[r²SCAN] Al₂BN₃ [P6₃mc]: conventional cell volume = 107.7 Å³, number of formula units Z = 2, volume per atom = 8.975 Å³
[r²SCAN] Cs₆NpO₆ [R3̄]: volume of the conventional unit cell (hexagonal axes) = 973.8 Å³, number of formula units Z = 3, volume per atom = 24.97 Å³
[r²SCAN] zinc-blende InAs [F-43m]: cell volume V (Z = 4) = 227.9 Å³, volume per atom = 28.48 Å³
[r2SCAN+rVV10] LiIn2P2 [R-3m]: unit-cell volume (hexagonal axes, 30 atoms) = 681.9 Å³
[r²SCAN] Ba3Ti3O8 [P4/mmm]: cell volume V = 194.0 Å³, number of atoms in the cell = 14
[GGA-PBEsol] L10 IrNb: unit cell volume = 31.14 Å³, number of formula units Z = 1
[r²SCAN] NbBe8Sn3Si4As16 [I-4]: unit cell volume = 1313 Å³, number of atoms in the cell = 64, volume per atom = 20.52 Å³
[r²SCAN] Ge₂MoTi₂ [P4/mbm]: conventional cell volume = 155.6 Å³, number of atoms in the cell = 10